First-principles data

[r2SCANh] SiS2-type BeCl2: calculated energy gap = 7.93 eV
[r2SCAN+rVV10 with HSE06 band edges] 2H-MoSe2 (space group P63/mmc, #194), point defect O_Se, optimal growth conditions for forming the defect: formation energy for EF in the middle of the band gap = 0.61 eV
[r2SCAN+SOC] Heusler VRu2Ga, (110)-oriented surface, t_film = 4.2 Å: surface formation energy = 2.44 J/m^2
[r²SCAN] Ba6PtAs2 (space group P-1): unit-cell edge length a = 4.716 Å, lattice parameter b = 9.623 Å, unit cell dimension c = 10.76 Å
[r2SCAN + spin-orbit coupling] BiCuP2Se6 (space group R-3, #148) (remark: The undoped crystal's own electrons and holes change the coefficient by 10 μV/K or more up to 10¹⁸ per cm³ at 900 K, and the second set's often at heavier doping and lower temperature too. Those values hang on the gap, and on giving electrons and holes the same relaxation time. r2SCAN usually makes a gap too narrow): thermopower S (undoped, T = 900 K) = -275 μV K⁻¹
[r2SCAN and r2SCAN+rVV10] antarcticite (CaCl2·6H2O) (remark: signs depend on the cell's orientation): linear electrooptic coefficient r41 (ionic term) = -0.85 pm/V, linear electrooptic coefficient r11 (ionic term) = -0.55 pm/V
[HSE06 on a learned potential's paths] luzonite-type In0.25Ga0.75As, In vacancy (V_In) diffusion, ion charge: 3, path: the easiest: migration energy for hops restricted to the diffusing species' own sites = 3.70 eV
[vdW-DF3-opt2] hcp Tc (space group P63/mmc, #194): P-wave velocity = 6.65 km s⁻¹, transverse sound velocity = 3.55 km s⁻¹, TD = 487 K [observed: longitudinal speed of sound = 6220 m/s (hcp, polycrystal, 298 K), transverse speed of sound = 3270 m/s, or 3.27 km/s (hcp, polycrystal, 298 K), Debye temperature = 411 K (A3)]
[r²SCAN] ScMgPd2Al2 (space group P-3m1, #164): zz component of the Sc electric-field-gradient tensor in its principal axis system = -1.71 ×10²¹ V/m², asymmetry parameter of the electric field gradient at Sc = 0.00, absolute value of the nuclear quadrupole coupling constant of scandium = 9.08 MHz, highest NQR transition frequency for Sc = 1.95 MHz, zz component of the Mg electric-field-gradient tensor in its principal axis system = -0.57 ×10²¹ V/m², asymmetry parameter of the electric field gradient at Mg = 0.00
[r²SCAN] CoSbAs (space group P21/c, #14): As 4s orbital occupancy per atom = 1.7, occupied As 4s band center relative to the valence band maximum = -11.26 eV, As 4p orbital occupancy per atom = 3.5, occupied As 4p band center relative to the valence band maximum = -3.69 eV
[r2SCAN+rVV10] BaZnGeSe4 (space group Ama2), at 300 K: lattice thermal conductivity κL in the a direction = 1.4 W/m·K, κ_lat (b axis) = 1.7 W/m·K, lattice thermal conductivity along [001] = 2.8 W/m·K
[r²SCAN] D019 Ti3Ga (space group P63/mmc, #194), (20-21)-oriented surface: electron work function = 4.10 eV
[r2SCAN with HSE06 band edges] Fe2TiSi (space group Fm-3m, #225), point defect V_Ti, optimal growth conditions for forming the defect: formation energy for EF in the middle of the band gap = 2.49 eV
[r2SCAN+rVV10] BaPdBi3 (space group Pmn21): density of states at the Fermi energy = 0.50 per eV per atom
[r2SCAN+rVV10] glassy Si0.33Te0.49Se0.18 (remark: a learned potential made the glass; this method failed its lab check; its conductivities tend to be low): diffuson thermal conductivity (Allen-Feldman) at 300 K = 0.117 W/m·K, thermal diffusivity coefficient at 300 K = 0.109 mm²/s
[r2SCAN+rVV10 shifted to the HSE06 gap] Tl3AsS3 (space group R3m, #160): calculated energy difference ΔE (absorption onset minus band gap) = 0.14 eV, lowest photon energy with direct absorption coefficient α_dir ≥ 10 μm⁻¹ = 2.58 eV, direct-transition absorption coefficient α(589 nm) = 6.5 per μm, maximum theoretical PV efficiency for a 0.5-micrometer-thick absorber (direct absorption only) = 27.7 %
[LDA] CrFe2Pt (space group I-4m2, #119) (remark: doubtful): formation energy from the elements = -0.10 eV/atom
[r2SCAN+U] LaCuO3 (space group Cmce, #64), spin-paired calculation: formation energy from the elements = -2.25 eV/atom
[r²SCAN] V12PtAl3 (space group Pmmm, #47): volume per atom = 13.7 A^3/atom
[r²SCAN] NbV6Mo3 (space group P21/m, #11): maximum ρλ over the transport axes = 10.9 ×10⁻¹⁶ Ω m², spin polarization of the current = 20 %
[HSE06 with r2SCAN's spin-orbit shift] 2D heterostructure ZrSe2/SiH: calculated bandgap of SiH = 2.91 eV, calculated bandgap of ZrSe2 = 1.08 eV
[r²SCAN] Yb3LuNiCu3Sn4 (space group Pmc21, #26), (011)-oriented surface (remark: on the Yb3LuCu2Sn2 side of (011), with the saddle 0.35 eV below the gas): DFT-r2SCAN reaction barrier for NH3 dissociation starting from the free molecule and clean surface = 0.00 eV
[r²SCAN] Ba2AuO4 (space group I4/mmm): bulk elastic modulus = 108 GPa
[r²SCAN] Ti5VAu2 (space group P-4m2): V-projected spin moment magnitude from a calculation with spin-orbit coupling = 1.63 μ_B
[r²SCAN] double perovskite Ba2MgUO6, under biaxial strain of +3% in the (111) plane, other dimensions fixed: calculated energy gap = 2.26 eV
[r²SCAN] Y3SbS6 (space group Cmc21, #36): CBM effective mass = 1.10 m_e
[r²SCAN] Ag7Nb8O24 (space group R3, #146): volume per atom = 12.4 A^3/atom
[r2SCAN+U] CsMnGa2(PO4)3·2H2O (space group C2/c, #15), T/K = 300: median velocity of the phonons responsible for heat conduction = 2.3 km s⁻¹
[r2SCAN+rVV10] RbTlSiS3 (space group C2/m): b-axis hole effective mass = 0.54 m_e, effective hole mass along a direction tilted 17° from the c axis = 2.1 m_e, mh* (17° from a*) = 2.8 m_e
[HSE06] CuFeICl3 (space group P1, #1): calculated Eg (direct) = 2.09 eV, calculated band gap with SOC = 1.94 eV
[r2SCAN+U] La2Mo2O7 (space group I41/a, #88): root-mean-square displacement of La along one axis at 298 K = 0.079 Å, root-mean-square displacement of Mo along one axis at 298 K = 0.056 Å, root-mean-square displacement of O along one axis at 298 K = 0.078 Å
[M08-HX] LiLa2FeO6 (space group R-3, #148), point defect O_i[0], 40-atom supercell (remark: not the ground state): calculated largest eigenvalue gap in the neighborhood of the Fermi level = 3.716 eV, calculated energy gap between occupied and unoccupied states = 3.716 eV, total magnetic moment per cell = 12 μ_B, largest single-site spin moment (m_max) = 3.353 μ_B